Computed values

Within HISS, Y5O7 (C2/m) is found to have a unit cell volume (24 atoms) of 323.7 Å³ and a volume per atom of 13.49 Å³.
Within r2SCAN, Zn2NiO4 (Cmmm) is found to have a unit cell volume of 140.6 Å³ and a number of formula units Z of 2.
Within HSE06, RbLiO (Pnma) is found to have a unit cell volume (Z = 4) of 204.5 Å³.
Within r2SCAN+rVV10, CaB2TiO6 (R-3c) is found to have a unit cell volume (hexagonal axes, Z = 6) of 625.7 Å³.
RuCuBi2O6 (R3) was studied in PET-OMat-S (machine-learned potential) (remark: not the ground state), where its unit cell volume (hexagonal axes, 30 atoms) equals 418.8 Å³.
Pb2LaNbO6 (Pmm2) was studied in MACE-MPA-0 (machine-learned potential), where its unit cell volume equals 182.3 Å³, its number of formula units Z equals 1 and its volume per atom equals 18.23 Å³.
B2NAs (P-6m2) was studied in r2SCAN+rVV10, where its unit cell volume (4 atoms) equals 54.10 Å³.
Within LDA, PdCu5 (P-62m) is found to have a unit cell volume (Z = 1) of 69.53 Å³.
LiVSe2 (P63/mmc) was studied in r2SCAN, where its unit cell volume equals 143.0 Å³ and its number of atoms in the cell equals 8.
Within r2SCAN, ordered ZrAsTe0.5Se0.5 (Imm2) is found to have a unit cell volume of 262.6 Å³, a number of atoms in the cell of 12 and a volume per atom of 21.88 Å³.
Within PBEsol, Pd2GeSi (P4mm) is found to have a unit cell volume of 58.73 Å³ and a number of formula units Z of 1.
C4H6N4O3S2 (P-1) was studied in r2SCAN+rVV10, where its unit cell volume (Z = 2) equals 392.5 Å³ and its volume per atom equals 10.33 Å³.
Zr3PtPdNiAl3 (P-62m) was studied in MACE-MPA-0 (machine-learned potential), where its unit cell volume equals 311.4 Å³ and its number of formula units Z equals 2.
Al3NiRh (P3m1) was studied in rSCAN, where its unit cell volume equals 72.11 Å³ and its number of atoms in the cell equals 5.
Within r2SCAN+rVV10, HgTl4OSe (P21/m) is found to have a unit cell volume (14 atoms) of 387.4 Å³.
Within PBEsol, HfW (Fd-3m) is found to have a unit cell volume of 283.6 Å³ and a number of formula units Z of 8.
CsY2CuS4 (Cmcm) was studied in r2SCAN+rVV10, where its unit cell volume (Z = 4) equals 765.9 Å³.
Tl2In3P3S3 (Pm) was studied in HSE06, where its unit cell volume equals 302.7 Å³ and its number of formula units Z equals 1.
Within AM05, In2AsN (P4/mmm) is found to have a unit cell volume (4 atoms) of 73.61 Å³.
Within MACE-MPA-0 (machine-learned potential), ScGaO3 (R-3) is found to have a unit cell volume (hexagonal axes, 30 atoms) of 333.0 Å³.
Within PBE, KMgH3 (Pm-3m) is found to have a unit cell volume of 65.15 Å³, a number of formula units Z of 1 and a volume per atom of 13.03 Å³.
Ag2Se (Pn-3m) was studied in LDA, where its unit cell volume equals 168.1 Å³ and its number of atoms in the cell equals 6.
Within r2SCAN, Dy2Ti3Si4 (P41212) is found to have a unit cell volume of 641.5 Å³ and a number of formula units Z of 4.
Within r2SCAN, BaAgAsTe3 (P21/m) is found to have a unit cell volume of 379.6 Å³, a number of formula units Z of 2 and a volume per atom of 31.63 Å³.